SOGGA11 gives a neutral nitrogen interstitial (N_i) in Sn5InNi3 in P6/mmm, no. 191 (periodic cell with 27 atoms) a density of states within about 0.4 eV of the Fermi energy of 0.531 states/eV per atom.

hybrid DFT (HSE06) gives RbCsSe5 in Cm, no. 8 a calculated VBM–CBM gap of 1.63 eV.